Simulation summary

Calculations on W$_{2}$RuNi (P4/mmm) with BEEF-vdW yield a min. optical phonon freq. at Γ (imag. as negative) of 108.3 cm-1.